Calculated properties

Crystal  Space group  System  Method  Remark  Result  measured
FrRbSnO3  C2/c  -  r²SCAN  -  energy above hull 2 meV/atom; density 6.18 g/cm³; formation energy with spin-orbit coupling -1.713 eV/atom  -
TbCl2F  #15  at 300 K  r²SCAN  -  median free path (heat carriers) 10 nm; median speed (heat carriers) 2.3 km/s; median lifetime (heat carriers) 4.3 ps  -
Zr3TiPt4Pd8  #139  -  GAM  -  density of states within about 0.4 eV of the Fermi level 0.754 states/eV per atom  -
NiPd2  #164  double counting: fixed, bands: pbesol, kelvin: 600  PBEsol+DMFT at 600 K with a fixed double counting, paramagnetic  -  paramagnet's gap by DMFT 0.0 eV; mass enhancement by DMFT 1.90; electronic heat capacity coefficient γ by DMFT, per formula unit 32.4 mJ/(mol K²); paramagnet's largest lasting local moment along one axis by DMFT 0.70 μB; largest instantaneous local moment along one axis by DMFT 1.08 μB  -
magnesium sulfide  #160  -  r²SCAN  -  highest phonon frequency 435 cm-1; highest longitudinal phonon frequency at gamma 435 cm-1; mean phonon frequency 249 cm-1; Debye temperature of the mean phonon frequency 477 K; widest phonon gap 19 cm-1; zero point energy 46.3 meV/atom  MgS (NaCl type, Fm-3m): zone-centre LO phonon = 430 cm⁻¹
LiBa2BrO6  #164  -  r²SCAN  -  theoretical least direct gap 1.79 eV  -
PdCo2Pt5Ni2  #10  -  optB86b-vdW  doubtful: it includes the strain energy of another functional's geometry  energy of formation -0.1 eV/atom  -
TiPd  P4/mmm  (110) surface, 9.9 Å film  SCAN+rVV10  doubtful: it includes the strain energy of another functional's geometry  surface energy 2.3 J/m2  -